r2SCAN0 run on CaTiSiO5 (C2/c) finished: conventional cell volume (32 atoms) = 362.2 Å³
r2SCAN meta-GGA run on YAlB4 (Cmmm) finished: conventional cell volume = 244.6 Å³, number of atoms in the cell = 24
PET-OMAD-S (machine-learned potential) run on MoAl (P63/mmc) finished: conventional cell volume (4 atoms) = 60.54 Å³
r2SCAN meta-GGA run on Y3Rh9Sn3Ge2 (P-62m) finished: conventional cell volume (Z = 1) = 292.4 Å³, volume per atom = 17.20 Å³